DFT results

DFT-r2SCAN run on alumotantite (aluminum tantalate) finished: calculated energy band gap = 3.90 eV